MACE-MPA-0 (machine-learned potential) predicts that Mg5SSe4 in Immm has a cell volume of 404.0 Å³ and a number of formula units Z of 2.
r²SCAN+U predicts that Rb2Ni(H2P2O7)2·2H2O in P-1 has a cell volume of 365.5 Å³, a number of formula units Z of 1 and a volume per atom of 11.79 Å³.
r²SCAN gives Eu6TeO12 in R-3 a cell volume (hexagonal axes) of 820.2 Å³ and a number of atoms in the cell of 57.
MACE-MPA-0 (machine-learned potential) gives ScGa2AlS6 in No. 146 a cell volume (hexagonal axes, 30 atoms) of 580.0 Å³.
r²SCAN predicts that Be5Zr in P6/mmm has a cell volume (6 atoms) of 62.43 Å³.
PET-OMat-S (machine-learned potential) predicts that HfTiSi4 in No. 38 has a cell volume of 184.8 Å³ and a number of formula units Z of 2.
optB88-vdW gives MgZnS2 in No. 8 a cell volume of 344.6 Å³ and a number of formula units Z of 4.
PBE+D3(BJ) predicts that Nb2S3Se in Pm has a cell volume of 114.8 Å³ and a number of atoms in the cell of 6.
GGA-PBEsol gives RbGaGeBr5Cl in P1 a cell volume (Z = 1) of 305.0 Å³ and a volume per atom of 33.89 Å³.
r²SCAN+rVV10 predicts that Zn3BeSe4 in P-4m2 has a cell volume (Z = 1) of 168.2 Å³ and a volume per atom of 21.03 Å³.
GGA-PBE gives LaMn2Si2 in No. 139 a cell volume (Z = 2) of 170.9 Å³.
r²SCAN predicts that NaN3 in R-3m has a cell volume (hexagonal axes, 12 atoms) of 172.1 Å³ and a volume per atom of 14.34 Å³.
r²SCAN predicts that ZrCoSi in No. 62 has a cell volume (12 atoms) of 177.2 Å³ and a volume per atom of 14.77 Å³.
r²SCAN gives Ir2P (diiridium phosphide) in No. 225 a cell volume (Z = 4) of 171.6 Å³ and a volume per atom of 14.30 Å³.
PET-OMat-S (machine-learned potential) predicts that WAg in No. 166 has a cell volume (hexagonal axes, Z = 3) of 100.1 Å³.
HSE gives InGa3N2As2 in No. 156 a cell volume of 142.0 Å³ and a number of atoms in the cell of 8.